Simulation summary

P-Cu₂MoS₄ by r2SCAN + SOC (remark: The undoped crystal's own electrons and holes change the coefficient by 10 μV/K or more up to 10¹⁸ per cm³ at 900 K, and the second set's often at heavier doping and lower temperature too. Those values hang on the gap, and on giving electrons and holes the same relaxation time. r2SCAN usually makes a gap too narrow. HSE06 gives these bands a gap of 1.82 eV) => S (undoped, 600 K) 110 uV/K, S (undoped, 900 K) 127 uV/K
ordered W₀.₅Mo₀.₅Se₂ in Cmm2 by HSE06 + SOC => S (undoped, 900 K) -79 uV/K
Bi₂Cu₂O₂SeS in P4mm by r2SCAN + SOC (remark: The undoped crystal's own electrons and holes change the coefficient by 10 μV/K or more up to 10¹⁸ per cm³ at 300 K, up to 10¹⁹ at 600 K and up to 10²⁰ at 900 K, and the second set's often at heavier doping and lower temperature too. Those values, of which some even have their sign reversed, hang on the gap, and on giving electrons and holes the same relaxation time. r2SCAN usually makes a gap too narrow. HSE06 gives these bands a gap of 0.82 eV) => S (undoped, 300 K) -249 uV/K, S (undoped, 600 K) -161 uV/K, S (undoped, 900 K) -143 uV/K
BaAg₂SnSe₄ (barium silver tin selenide) in I222 by r2SCAN + SOC (remark: The undoped crystal's own electrons and holes change the coefficient by 10 μV/K or more up to 10¹⁸ per cm³ at 600 K and up to 10¹⁹ at 900 K, and the second set's often at heavier doping and lower temperature too. Those values hang on the gap, and on giving electrons and holes the same relaxation time. r2SCAN usually makes a gap too narrow. HSE06 gives these bands a gap of 0.88 eV) => intrinsic S_cc(300 K) -152 uV/K, intrinsic S_cc(600 K) -85 uV/K, intrinsic S_cc(900 K) -40 uV/K
NaSmTe₂ (sodium samarium telluride) in R3̄m by r2SCAN + SOC (remark: The undoped crystal's own electrons and holes change the coefficient by 10 μV/K or more up to 10¹⁸ per cm³ at 900 K, and the second set's often at heavier doping and lower temperature too. Those values hang on the gap, and on giving electrons and holes the same relaxation time. r2SCAN usually makes a gap too narrow. In the DFT code and without spin-orbit coupling, HSE06 gives these bands a gap of 1.72 eV) => intrinsic a-axis thermopower at 600 K -84 uV/K, intrinsic a-axis thermopower at 900 K -113 uV/K, intrinsic S_cc(600 K) -386 uV/K, intrinsic S_cc(900 K) -222 uV/K
SrYAuTe₃ (strontium yttrium gold telluride) in P2₁/m by r2SCAN + SOC (remark: The undoped crystal's own electrons and holes change the coefficient by 10 μV/K or more up to 10¹⁸ per cm³ at 600 K and up to 10¹⁹ at 900 K, and the second set's often at heavier doping and lower temperature too. Those values hang on the gap, and on giving electrons and holes the same relaxation time. r2SCAN usually makes a gap too narrow. HSE06 gives these bands a gap of 0.79 eV) => intrinsic thermopower along the third most conductive direction at room temperature 84 uV/K, intrinsic thermopower along the third most conductive direction at 600 K -6 uV/K, intrinsic thermopower along the third most conductive direction at 900 K -39 uV/K
CsCu2Sc3Te6 in C2/m by r2SCAN + SOC (remark: The undoped crystal's own electrons and holes change the coefficient by 10 μV/K or more up to 10¹⁹ per cm³ at 300 K, up to 10¹⁹ at 600 K and up to 10²⁰ at 900 K, and the second set's often at heavier doping and lower temperature too. Those values hang on the gap, and on giving electrons and holes the same relaxation time. r2SCAN usually makes a gap too narrow. HSE06 gives these bands a gap of 0.47 eV) => intrinsic thermopower along the third most conductive direction at room temperature 43 uV/K, intrinsic thermopower along the third most conductive direction at 600 K 43 uV/K, intrinsic thermopower along the third most conductive direction at 900 K 62 uV/K
InTeSe₃ in P2₁/m by r2SCAN + SOC (remark: The undoped crystal's own electrons and holes change the coefficient by 10 μV/K or more up to 10²¹ per cm³ at 300 K, up to 10²¹ at 600 K and up to 10²¹ at 900 K, and the second set's often at heavier doping and lower temperature too. Those values hang on the overlap, and on giving electrons and holes the same relaxation time. r2SCAN can close a real gap. HSE06 gives these bands no gap) => intrinsic thermopower along the third most conductive direction at room temperature 133 uV/K, intrinsic thermopower along the third most conductive direction at 600 K 199 uV/K, intrinsic thermopower along the third most conductive direction at 900 K 197 uV/K
YAg₃S₃ (yttrium silver sulfide) in R3̄ by r2SCAN + SOC => S (undoped, 900 K) -281 uV/K
Sr₅As₄ (strontium arsenide) in Cmce by r2SCAN + SOC (remark: The undoped crystal's own electrons and holes change the coefficient by 10 μV/K or more up to 10¹⁸ per cm³ at 600 K and up to 10¹⁹ at 900 K, and the second set's often at heavier doping and lower temperature too. Those values hang on the gap, and on giving electrons and holes the same relaxation time. r2SCAN usually makes a gap too narrow. HSE06 gives these bands a gap of 1.03 eV) => intrinsic a-axis thermopower at 600 K -633 uV/K, intrinsic a-axis thermopower at 900 K -222 uV/K, intrinsic b-axis thermopower at 600 K -41 uV/K, intrinsic b-axis thermopower at 900 K -73 uV/K, intrinsic S_cc(600 K) 79 uV/K, intrinsic S_cc(900 K) 28 uV/K
AgTaS3 in Cmcm by HSE06 + SOC => intrinsic S_cc(300 K) 281 uV/K, intrinsic S_cc(600 K) 183 uV/K, intrinsic S_cc(900 K) 152 uV/K
CaRh₂Si₂ (calcium rhodium silicide) in I4/mmm by HSE06 + SOC => S (undoped, 300 K) 1 uV/K, S (undoped, 600 K) 2 uV/K, S (undoped, 900 K) 3 uV/K
SrZnBi2 in I4/mmm by r2SCAN + SOC (remark: The undoped crystal's own electrons and holes change the coefficient by 10 μV/K or more up to 10²⁰ per cm³ at 300 K, up to 10²¹ at 600 K and up to 10²¹ at 900 K, and the second set's often at heavier doping and lower temperature too. Those values, of which some even have their sign reversed, hang on the overlap, and on giving electrons and holes the same relaxation time. r2SCAN can close a real gap. HSE06 gives these bands no gap) => S (undoped, 300 K) -33 uV/K, S (undoped, 600 K) -46 uV/K, S (undoped, 900 K) -51 uV/K
HgGeSe in Pmn2₁ by r2SCAN + SOC (remark: The undoped crystal's own electrons and holes change the coefficient by 10 μV/K or more up to 10¹⁹ per cm³ at 600 K and up to 10²⁰ at 900 K, and the second set's often at heavier doping and lower temperature too. Those values, of which some even have their sign reversed, hang on the gap, and on giving electrons and holes the same relaxation time. r2SCAN usually makes a gap too narrow. HSE06 gives these bands a gap of 0.45 eV) => intrinsic S_cc(300 K) -48 uV/K, intrinsic S_cc(600 K) -58 uV/K, intrinsic S_cc(900 K) -74 uV/K
ScRuP (scandium ruthenium phosphide) in P6̄2m by r2SCAN + SOC (remark: The undoped crystal's own electrons and holes change the coefficient by 10 μV/K or more up to 10²¹ per cm³ at 300 K, up to 10²¹ at 600 K and up to 10²¹ at 900 K, and the second set's often at heavier doping and lower temperature too. Those values, of which some even have their sign reversed, hang on the overlap, and on giving electrons and holes the same relaxation time. r2SCAN can close a real gap. HSE06 gives these bands no gap) => intrinsic a-axis thermopower at room temperature -2 uV/K, intrinsic a-axis thermopower at 600 K -5 uV/K, intrinsic a-axis thermopower at 900 K -8 uV/K, intrinsic S_cc(300 K) -1 uV/K, intrinsic S_cc(600 K) -1 uV/K, intrinsic S_cc(900 K) 0 uV/K
Ir₄Si₅ (iridium silicide) in P2₁/m by HSE06 + SOC => intrinsic thermopower along the third most conductive direction at room temperature -6 uV/K, intrinsic thermopower along the third most conductive direction at 600 K -11 uV/K, intrinsic thermopower along the third most conductive direction at 900 K -16 uV/K
CaBi2Te4 in R-3m by HSE06 + SOC => S (undoped, 300 K) -153 uV/K, S (undoped, 600 K) -100 uV/K, S (undoped, 900 K) -73 uV/K
RhAsP in P2₁/c by r2SCAN + SOC (remark: The undoped crystal's own electrons and holes change the coefficient by 10 μV/K or more up to 10¹⁸ per cm³ at 600 K and up to 10¹⁹ at 900 K, and the second set's often at heavier doping and lower temperature too. Those values hang on the gap, and on giving electrons and holes the same relaxation time. r2SCAN usually makes a gap too narrow. HSE06 gives these bands a gap of 0.87 eV) => intrinsic thermopower along the most conductive direction at room temperature 826 uV/K, intrinsic thermopower along the most conductive direction at 600 K 409 uV/K, intrinsic thermopower along the most conductive direction at 900 K 281 uV/K, intrinsic thermopower along the second most conductive direction at room temperature 838 uV/K, intrinsic thermopower along the second most conductive direction at 600 K 434 uV/K, intrinsic thermopower along the second most conductive direction at 900 K 296 uV/K
CaZn₂Sb₂ (calcium zinc antimonide) in P3̄m1 by r2SCAN + SOC (remark: The undoped crystal's own electrons and holes change the coefficient by 10 μV/K or more up to 10¹⁹ per cm³ at 300 K, up to 10¹⁹ at 600 K and up to 10²⁰ at 900 K, and the second set's often at heavier doping and lower temperature too. Those values, of which some even have their sign reversed, hang on the overlap, and on giving electrons and holes the same relaxation time. r2SCAN can close a real gap. HSE06 gives these bands a gap of 0.27 eV) => S (undoped, 300 K) -79 uV/K, S (undoped, 600 K) -82 uV/K, S (undoped, 900 K) -83 uV/K
tetragonal Mg₂CoH₅ by r2SCAN + SOC (remark: The undoped crystal's own electrons and holes change the coefficient by 10 μV/K or more up to 10¹⁹ per cm³ at 600 K and up to 10²⁰ at 900 K, and the second set's often at heavier doping and lower temperature too. Those values, of which some even have their sign reversed, hang on the gap, and on giving electrons and holes the same relaxation time. r2SCAN usually makes a gap too narrow. HSE06 gives these bands a gap of 1.32 eV) => intrinsic a-axis thermopower at room temperature -355 uV/K, intrinsic a-axis thermopower at 600 K -181 uV/K, intrinsic a-axis thermopower at 900 K -133 uV/K, intrinsic S_cc(300 K) -451 uV/K, intrinsic S_cc(600 K) -264 uV/K, intrinsic S_cc(900 K) -210 uV/K
Ba₂Sr₂P₂O in I4/mmm by r2SCAN + SOC (remark: The undoped crystal's own electrons and holes change the coefficient by 10 μV/K or more up to 10¹⁸ per cm³ at 900 K, and the second set's often at heavier doping and lower temperature too. Those values hang on the gap, and on giving electrons and holes the same relaxation time. r2SCAN usually makes a gap too narrow. HSE06 gives these bands a gap of 1.19 eV) => intrinsic a-axis thermopower at 600 K -260 uV/K, intrinsic a-axis thermopower at 900 K -254 uV/K, intrinsic S_cc(600 K) -226 uV/K, intrinsic S_cc(900 K) -161 uV/K
Ba₅As₂O₂ in Ima2 by HSE06 + SOC => S (undoped, 900 K) -603 uV/K
Ag₂CuAsSe₄ in I4̄ by r2SCAN + SOC (remark: The undoped crystal's own electrons and holes change the coefficient by 10 μV/K or more up to 10¹⁹ per cm³ at 300 K, up to 10²⁰ at 600 K and up to 10²⁰ at 900 K, and the second set's often at heavier doping and lower temperature too. Those values, of which some even have their sign reversed, hang on the gap, and on giving electrons and holes the same relaxation time. r2SCAN can close a real gap. HSE06 gives these bands a gap of 0.41 eV) => intrinsic a-axis thermopower at room temperature -40 uV/K, intrinsic a-axis thermopower at 600 K -32 uV/K, intrinsic a-axis thermopower at 900 K -18 uV/K, intrinsic S_cc(300 K) -64 uV/K, intrinsic S_cc(600 K) -8 uV/K, intrinsic S_cc(900 K) 41 uV/K
AgScSnS4 in Imma by r2SCAN + SOC (remark: The undoped crystal's own electrons and holes change the coefficient by 10 μV/K or more up to 10¹⁹ per cm³ at 600 K and up to 10²⁰ at 900 K, and the second set's often at heavier doping and lower temperature too. Those values, of which some even have their sign reversed, hang on the gap, and on giving electrons and holes the same relaxation time. r2SCAN usually makes a gap too narrow. HSE06 gives these bands a gap of 0.92 eV) => intrinsic S_cc(300 K) -421 uV/K, intrinsic S_cc(600 K) -175 uV/K, intrinsic S_cc(900 K) -107 uV/K
Rb2GeSe3 in C2/m by r2SCAN + SOC => S (undoped, 900 K) -673 uV/K
BaCdPF in P4/nmm by r2SCAN + SOC => intrinsic a-axis thermopower at 900 K -279 uV/K, intrinsic S_cc(900 K) -839 uV/K
CaCu₂O₂ (calcium copper oxide) in I4₁/amd by r2SCAN + SOC => S (undoped, 900 K) -855 uV/K
Ag₂AuAsS₄ in I4̄ by HSE06 + SOC => S (undoped, 600 K) -505 uV/K, S (undoped, 900 K) -332 uV/K
ZrSiSe in P4/nmm by HSE06 + SOC => intrinsic a-axis thermopower at 600 K 21 uV/K, intrinsic a-axis thermopower at 900 K 22 uV/K, intrinsic S_cc(300 K) -34 uV/K, intrinsic S_cc(600 K) -45 uV/K, intrinsic S_cc(900 K) -44 uV/K
CaAgBi in P63mc by HSE06 + SOC => S (undoped, 300 K) -47 uV/K, S (undoped, 600 K) -61 uV/K, S (undoped, 900 K) -70 uV/K
SmSF in P4/nmm by r2SCAN + SOC => intrinsic a-axis thermopower at 900 K -397 uV/K, intrinsic S_cc(900 K) -622 uV/K
Bi₂Te₃ (bismuth telluride) in P3̄m1 by HSE06 + SOC => S (undoped, 300 K) -77 uV/K, S (undoped, 600 K) -52 uV/K, S (undoped, 900 K) -38 uV/K